Computed values

Calculations on the (0001) face of Hf₂Pb₂Ge₁₁O₃₀ (P3̄1m) (against: GaN) with band alignment in DD-RSH-CAM (as a correction to r2SCAN+rVV10) (remark: about 1.6 eV less on a face of like energy) yield a barrier for holes from GaN by DD-RSH-CAM of 5.07 eV.